Simulation summary

r²SCAN gives Sc6CoSb2 (space group P-62m, no. 189) an energy above hull of 11 meV/atom, a cohesive energy of 4.43 eV/atom, a states at Fermi level of 0.60 per eV per atom, an unenhanced Sommerfeld coefficient of 12.69 mJ/(mol K²), a density of 4.82 g/cm³ and a formation energy with spin-orbit coupling of -0.655 eV/atom. r2SCAN+U predicts that Ba4Fe3O10 (space group I4/mmm, no. 139) has an energy above hull of 24 meV/atom, a states at Fermi level of 0.12 per eV per atom, an unenhanced Sommerfeld coefficient of 4.9 mJ/(mol K²) and a density of 6.34 g/cm³. r²SCAN predicts that Hf9Mo4As (space group P63/mmc) has an energy above hull of 0.0 meV/atom, a cohesive energy of 6.19 eV/atom, a states at Fermi level of 0.53 per eV per atom, an unenhanced Sommerfeld coefficient of 17.4 mJ/(mol K²), a density of 12.2 g/cm³ and a formation energy with spin-orbit coupling of -0.289 eV/atom. r²SCAN predicts that CrB-type ScSi has an energy above hull of 0.0 meV/atom, a cohesive energy of 5.22 eV/atom, a states at Fermi level of 0.49 per eV per atom, an unenhanced Sommerfeld coefficient of 2.28 mJ/(mol K²) and a density of 3.35 g/cm³. When it is measured, the density is 3.363 g/cm³ (X-ray). r²SCAN predicts that CaSc5Zn6 (space group Immm, no. 71) has an energy above hull of 25 meV/atom, a cohesive energy of 2.94 eV/atom, a states at Fermi level of 0.63 per eV per atom, an unenhanced Sommerfeld coefficient of 17.9 mJ/(mol K²) and a density of 4.73 g/cm³. r²SCAN gives FeCu4Zn5 (space group P4/mmm, no. 123) an energy above hull of 27 meV/atom, a cohesive energy of 2.84 eV/atom, a states at Fermi level of 0.30 per eV per atom, an unenhanced Sommerfeld coefficient of 7.0 mJ/(mol K²) and a density of 8.48 g/cm³. r²SCAN predicts that Nb4Zn2C (space group Fd-3m, no. 227) has an energy above hull of 74 meV/atom, a cohesive energy of 5.47 eV/atom, a states at Fermi level of 0.55 per eV per atom, an unenhanced Sommerfeld coefficient of 9.03 mJ/(mol K²) and a density of 8.17 g/cm³. r²SCAN predicts that Ta2Rh3Zn (space group P-3m1, no. 164) has an energy above hull of 102 meV/atom, a cohesive energy of 6.13 eV/atom, a states at Fermi level of 0.58 per eV per atom, an unenhanced Sommerfeld coefficient of 8.16 mJ/(mol K²), a density of 13.57 g/cm³ and a formation energy with spin-orbit coupling of -0.513 eV/atom. r²SCAN predicts that CaRuIrC2 (space group I-4m2, no. 119) has an energy above hull of 369 meV/atom, a cohesive energy of 6.01 eV/atom, a states at Fermi level of 0.38 per eV per atom, an unenhanced Sommerfeld coefficient of 4.50 mJ/(mol K²), a density of 8.33 g/cm³ and a formation energy with spin-orbit coupling of 0.144 eV/atom. r2SCAN+rVV10 gives Tl4N2Br5 (space group C2/m, no. 12) an energy above hull of 65 meV/atom, a cohesive energy of 3.07 eV/atom, a states at Fermi level of 0.29 per eV per atom, an unenhanced Sommerfeld coefficient of 7.6 mJ/(mol K²), a density of 6.43 g/cm³ and a formation energy with spin-orbit coupling of -0.608 eV/atom. r²SCAN gives MgAgAu14 (space group P4/mmm) an energy above hull of 5 meV/atom, a cohesive energy of 3.40 eV/atom, a states at Fermi level of 0.27 per eV per atom, an unenhanced Sommerfeld coefficient of 10.4 mJ/(mol K²), a density of 17.19 g/cm³ and a formation energy with spin-orbit coupling of -0.115 eV/atom. r²SCAN gives Ba2GeSi (space group Amm2, no. 38) an energy above hull of 7 meV/atom, a cohesive energy of 3.77 eV/atom, a states at Fermi level of 0.24 per eV per atom, an unenhanced Sommerfeld coefficient of 2.24 mJ/(mol K²) and a density of 4.82 g/cm³. r²SCAN gives NiPd2Ag (space group P4/mmm) an energy above hull of 28 meV/atom, a cohesive energy of 3.95 eV/atom, a states at Fermi level of 0.61 per eV per atom, an unenhanced Sommerfeld coefficient of 5.72 mJ/(mol K²) and a density of 10.86 g/cm³. r²SCAN predicts that CoRh2Al3 (space group P4/mmm) has an energy above hull of 3 meV/atom, a cohesive energy of 5.35 eV/atom, a states at Fermi level of 0.21 per eV per atom, an unenhanced Sommerfeld coefficient of 2.94 mJ/(mol K²) and a density of 7.58 g/cm³. r²SCAN predicts that Rh2Pt5 (space group C2/m, no. 12) has an energy above hull of 4 meV/atom, a cohesive energy of 5.63 eV/atom, a states at Fermi level of 1.24 per eV per atom, an unenhanced Sommerfeld coefficient of 20.44 mJ/(mol K²), a density of 18.73 g/cm³ and a formation energy with spin-orbit coupling of -0.023 eV/atom. r²SCAN gives YFe2Co2 (space group I4/mmm, no. 139) an energy above hull of 137 meV/atom, a cohesive energy of 4.62 eV/atom, a states at Fermi level of 0.56 per eV per atom, an unenhanced Sommerfeld coefficient of 6.55 mJ/(mol K²) and a density of 7.00 g/cm³. r²SCAN gives Li3CeU2S6 (space group C2/m, no. 12) an energy above hull of 52 meV/atom, a cohesive energy of 4.95 eV/atom, a states at Fermi level of 0.12 per eV per atom, an unenhanced Sommerfeld coefficient of 3.5 mJ/(mol K²), a density of 5.27 g/cm³ and a formation energy with spin-orbit coupling of -1.819 eV/atom. r²SCAN predicts that Sc4Ni2Cu (space group R-3m, no. 166) has an energy above hull of 61 meV/atom, a cohesive energy of 4.48 eV/atom, a states at Fermi level of 0.70 per eV per atom, an unenhanced Sommerfeld coefficient of 11.62 mJ/(mol K²) and a density of 4.82 g/cm³. r²SCAN gives Ni2PdPt (space group Pmmm, no. 47) an energy above hull of 27 meV/atom, a cohesive energy of 4.83 eV/atom, a states at Fermi level of 1.20 per eV per atom, an unenhanced Sommerfeld coefficient of 11.36 mJ/(mol K²), a density of 13.36 g/cm³ and a formation energy with spin-orbit coupling of -0.051 eV/atom. r²SCAN predicts that NdPt2B (space group P6222, no. 180) (remark: 4f levels left out) has an energy above hull of 0.0 meV/atom, a states at Fermi level of 0.25 per eV per atom, an unenhanced Sommerfeld coefficient of 2.36 mJ/(mol K²), a density of 13.19 g/cm³ and a formation energy with spin-orbit coupling of -0.998 eV/atom. r²SCAN gives Y2Al3 (space group Fdd2, no. 43) an energy above hull of 44 meV/atom, a cohesive energy of 4.30 eV/atom, a states at Fermi level of 0.72 per eV per atom, an unenhanced Sommerfeld coefficient of 8.50 mJ/(mol K²) and a density of 3.81 g/cm³. r²SCAN predicts that LiLu2Ir (space group Fm-3m) has an energy above hull of 0.0 meV/atom, a cohesive energy of 5.03 eV/atom, a states at Fermi level of 0.44 per eV per atom, an unenhanced Sommerfeld coefficient of 4.12 mJ/(mol K²), a density of 11.79 g/cm³ and a formation energy with spin-orbit coupling of -0.691 eV/atom. r²SCAN predicts that HfTaFe2 (space group P4/mmm, no. 123) has an energy above hull of 103 meV/atom, a cohesive energy of 6.00 eV/atom, a states at Fermi level of 0.59 per eV per atom, an unenhanced Sommerfeld coefficient of 5.56 mJ/(mol K²), a density of 13.12 g/cm³ and a formation energy with spin-orbit coupling of -0.106 eV/atom. r²SCAN gives Ni12GeSi3 (space group P4/mmm, no. 123) an energy above hull of 1 meV/atom, a cohesive energy of 5.00 eV/atom, a states at Fermi level of 0.51 per eV per atom, an unenhanced Sommerfeld coefficient of 19.4 mJ/(mol K²) and a density of 8.47 g/cm³.